[r2SCAN+U] Mn2ScInO6 (space group R3, rhombohedral): unit-cell volume (hexagonal axes, Z = 3) = 335.1 Å³
[PET-MAD-S 1.6 (machine-learned potential)] Pb2Zn2SeTe3 (space group Pmm2, orthorhombic): unit-cell volume = 225.1 Å³, number of atoms in the cell = 8
[PBEsol] BaPbAg2Te2F2 (space group P4mm, tetragonal): unit-cell volume = 183.3 Å³, number of formula units Z = 1
[PBEsol] SrAg2Ga (space group R-3m): unit-cell volume (hexagonal axes) = 284.8 Å³, number of atoms in the cell = 12
[LDA] NbVSn2O8 (space group Immm, orthorhombic): unit-cell volume = 275.2 Å³, number of atoms in the cell = 24
[r2SCAN] LiBiHf2O6 (space group P4/mmm): unit-cell volume (10 atoms) = 135.4 Å³
[r2SCAN] Y2Nb3Si4 (space group P4_12_12, tetragonal): unit-cell volume = 649.4 Å³, number of atoms in the cell = 36
[PET-OMat-S (machine-learned potential)] NiRhAl2 (space group Fm-3m, cubic): unit-cell volume (Z = 4) = 206.4 Å³, volume per atom = 12.90 Å³
[HSE06] Ir2RhAl4 (space group R-3m): unit-cell volume (hexagonal axes) = 307.6 Å³, number of atoms in the cell = 21
[BLYP] Pd2Si (dipalladium silicide) (space group Fm-3m, cubic): unit-cell volume = 201.1 Å³, number of atoms in the cell = 12
[r2SCAN] Lu2MgTiO6 (space group P2_1/c, monoclinic): unit-cell volume = 213.2 Å³, number of atoms in the cell = 20
[HSEsol+SOC] HfRh4Ag2Si (space group P4/mmm, tetragonal): unit-cell volume = 116.1 Å³, number of formula units Z = 1